Simulation summary

compound	space group	functional	remark	result
MgNiIn$_{4}$	#63	r2SCAN	-	volume of the conventional unit cell (Z = 4) 514.8 Å³; volume per atom 21.45 Å³
U$_{4}$Tc$_{7}$Ge$_{6}$	#229	PBE	-	volume of the conventional unit cell (34 atoms) 578.3 Å³; volume per atom 17.01 Å³
Ca$_{2}$MgN$_{2}$	#14	r2SCAN	-	volume of the conventional unit cell (20 atoms) 313.6 Å³
CaNi$_{3}$SiGe$_{3}$O$_{12}$	#148	PBEsol	doubtful: the cell isn't fully relaxed	volume of the conventional unit cell (hexagonal axes, 60 atoms) 551.7 Å³
CsV2O4(IO3)3	Ima2	r2SCAN	-	volume of the conventional unit cell (Z = 4) 1186 Å³
Ga2AlSb3	Imm2	PBE	-	volume of the conventional unit cell 361.3 Å³; number of atoms in the cell 12; volume per atom 30.11 Å³
VRuPtPd	#47	r2SCAN	-	volume of the conventional unit cell (Z = 1) 56.14 Å³; volume per atom 14.03 Å³
PtNi$_{2}$Zn	#119	rMS-RPBEl	-	volume of the conventional unit cell (Z = 2) 99.21 Å³
TiTa$_{3}$C$_{2}$	#156	r2SCAN	-	volume of the conventional unit cell (Z = 1) 81.74 Å³
Ti3TaSi8	C222	SevenNet-l3i5 (machine-learned potential)	-	volume of the conventional unit cell (Z = 2) 344.4 Å³
VNi$_{5}$Cu$_{2}$	#139	r2SCAN	-	volume of the conventional unit cell 174.5 Å³; number of formula units Z 2
Cd3ZnSe4	Pc	r2SCAN	-	volume of the conventional unit cell 435.9 Å³; number of atoms in the cell 16
Pb$_{3}$GeSn$_{2}$	#44	SevenNet-0 (machine-learned potential)	doubtful: it relaxed to a cell whose proportions differ from the given one's by over 8%	volume of the conventional unit cell (Z = 2) 462.1 Å³
SiI$_{2}$Br	#12	r2SCAN+D4	-	volume of the conventional unit cell (Z = 4) 643.2 Å³
BiAlO3	R-3	PBEsol	doubtful	volume of the conventional unit cell (hexagonal axes) 423.8 Å³; number of formula units Z 6; volume per atom 14.13 Å³
N$_{2}$S$_{3}$O$_{2}$	#15	LDA	-	volume of the conventional unit cell (28 atoms) 432.0 Å³; volume per atom 15.43 Å³